Computed values

formula; symmetry; theory; result
NaPd2Y; #225; DFT-r2SCAN; "cell volume 314.9 Å³; number of atoms in the cell 16"
Heusler TiRu2Al; Fm-3m; DFT-PBE; "cell volume 227.0 Å³; number of formula units Z 4"
GaPt3; #140; DFT-r2SCAN; "cell volume (Z = 4) 239.6 Å³; volume per atom 14.97 Å³"
Ag2RhZr; #139; BEEF-vdW; "cell volume (Z = 2) 141.6 Å³; volume per atom 17.71 Å³"